Calculations on LaPdZn2Al in Imm2 with r2SCAN meta-GGA yield a lowest zone-center optical phonon frequency (negative if imaginary) of 76.39 1/cm.

With HSE06 hybrid DFT, we obtain for Na<sub>4</sub>PoO<sub>5</sub> in P-1 a computed bandgap energy of 2.68 eV.

Calculations on PdSi<sub>7</sub>O<sub>16</sub> in C2 with r2SCAN0 yield a formation energy from the elements of -2.58 eV per atom.

Calculations on Zr6CuSn2 in Cmcm with r2SCAN+rVV10 yield a shear elastic modulus of 49 GPa and a Young's modulus E of 128 GPa.

Calculations on P-421m BaTe3(100) on P-3m1 Sm2O2S(0001) with r2SCAN+rVV10 with HSE06 band edges (remark: 4f levels left out) yield a ΔE<sub>v</sub> (BaTe<sub>3</sub> relative to Sm<sub>2</sub>O<sub>2</sub>S) of 0.487 eV and a ΔE<sub>c</sub> (BaTe<sub>3</sub> relative to Sm<sub>2</sub>O<sub>2</sub>S) of -2.06 eV.

In experiments on V2O5 (Pmmn), the bulk modulus is 50 GPa. With r2SCAN+rVV10, we obtain for vanadium pentoxide in C2/m a band-gap shift per unit pressure of -75.5 meV/GPa, a computed change in band gap per unit volumetric strain of 3.60 eV, a computed change in the smallest direct energy gap per unit volumetric strain of 2.04 eV and a K of 47.7 GPa.

Calculations on C10H20MgO12 in P-1 with r2SCAN+rVV10 yield a 24 component of the elastic stiffness tensor in Voigt notation of -1.8 GPa, a 25 component of the elastic stiffness tensor in Voigt notation of 6.2 GPa, a 26 component of the elastic stiffness tensor in Voigt notation of -9.3 GPa, a 34 component of the elastic stiffness tensor in Voigt notation of -6.6 GPa, a 35 component of the elastic stiffness tensor in Voigt notation of 15.7 GPa and a 36 component of the elastic stiffness tensor in Voigt notation of -14.2 GPa.

Calculations on MnPd<sub>2</sub> in Pnma (T = 600 K) with r2SCAN meta-GGA (remark: metallic, and in good metals electrons carry most of the heat; the lattice part leaves out scattering by electrons, so may be too high) yield a phonon thermal conductivity in the a direction inside one 100 nm grain of 2.1 W/m-K, a lattice thermal conductivity κ<sub>L</sub> of an individual 100 nm crystallite along the b axis of 1.9 W/m-K and a lattice thermal conductivity along the c axis within a single 100 nm grain of 1.9 W/m-K.

Calculations on valence-band holes in Ba<sub>2</sub>ZnZrS<sub>5</sub> in Cmc2<sub>1</sub> with HSE06 + spin-orbit coupling yield a 600 K Seebeck coefficient when doped to 1e+18 carriers per cubic centimeter of 672 uV/K, a 600 K Seebeck coefficient when doped to 1e+19 carriers per cubic centimeter of 474 uV/K, a 600 K Seebeck coefficient when doped to 1e+20 carriers per cubic centimeter of 280 uV/K and a 600 K Seebeck coefficient when doped to 1e+21 carriers per cubic centimeter of 114 uV/K.

With PET-OMat-S+D3(BJ) (machine-learned potential), we obtain for C40 molybdenum disilicide (-0.8% isotropic strain within the (10-10) plane) an E<sub>strain</sub> of 2.553 meV/atom and an average in-plane stress (tensile positive) of -4.061 GPa.

Calculations on CsCaTlF<sub>4</sub> in I4mm with r2SCAN meta-GGA yield a lowest zone-center optical phonon frequency (negative if imaginary) of -64.44 1/cm, an average high-frequency dielectric constant of 2.588, a n<sub>avg</sub> (long-wavelength limit, mean over directions) of 1.609 and a n<sub>e</sub> − n<sub>o</sub> of 0.002.

Calculations on a sheet of ScHf3Te8 in C2/m (2 layers) with rVV10 yield a cleaving energy of 0.42 J m-2.